Calculated properties

| Compound | Space group | Case | Method | Scattering efficiency of the strongest Raman line between 120 and 400 cm⁻¹ [10⁻⁹ per cm and steradian] | Scattering efficiency of all the Raman lines between 120 and 400 cm⁻¹, longitudinal ones aside [10⁻⁹ per cm and steradian] | Share of the strongest Raman line between 120 and 400 cm⁻¹ in the spectrum's area [%] | Highest vibration at Γ, without the longitudinal shift [cm⁻¹] |
|---|---|---|---|---|---|---|---|
| tetragonal La₂MoO₆ | I4₁/acd | window: 120 400 | r²SCAN | 192.1 | 713.0 | 11 | 916 |